Simulation summary

compound; space group; method; result
Gd₄GaSbS₉; Aea2, #41; LDA; "unit-cell volume 2501 Å³; number of atoms in the cell 120; volume per atom 20.84 Å³"
RbPt₂Br₅; C2/c, #15; r2SCAN+rVV10; "unit cell volume 939.2 Å³; number of formula units Z 4; volume per atom 29.35 Å³"
iron oxyhydroxide; I2₁2₁2₁, #24; r2SCAN+U; unit cell volume (16 atoms) 241.9 Å³
simple cubic tin; -; PBE; "unit cell volume 29.46 Å³; number of atoms in the cell 1"
Ta₂Ti₂GeSi; P4mm, #99; LAK; "cell volume 97.94 Å³; number of formula units Z 1"
hcp indium; P6₃/mmc, #194; vdW-DF-C09; unit cell volume (2 atoms) 53.13 Å³
BaCuSi₃; I4mm, #107; r2SCAN; unit cell volume (10 atoms) 193.5 Å³
Co6Al5Si; Cmmm; r2SCAN; "unit cell volume 268.8 Å³; number of formula units Z 2; volume per atom 11.20 Å³"
jamesonite Pb₄FeSb₆S₁₄; -; HSEsol; "unit cell volume 1183 Å³; number of formula units Z 2"
AgAuSe; C2/m, #12; r2SCAN; "cell volume 1071 Å³; number of formula units Z 16"
MgSnO₂; Pca2₁, #29; r2SCAN+rVV10; "unit-cell volume 254.6 Å³; number of formula units Z 4"
Mn₃Ga₂Al; Cmmm, #65; r2SCAN; cell volume V (Z = 2) 168.4 Å³
ZrTi₃Si₄; Pm, #6; WC; "unit-cell volume 123.1 Å³; number of formula units Z 1"
TaNbBi2; Imm2; PET-OMAD-S (machine-learned potential); "volume of the conventional unit cell (8 atoms) 179.2 Å³; volume per atom 22.40 Å³"
CaMgY₂O₈; Cm, #8; PBEsol; "cell volume V 302.4 Å³; number of atoms in the cell 24"
NiRh3Pt; C2/m; r2SCAN; volume of the conventional unit cell (Z = 4) 270.8 Å³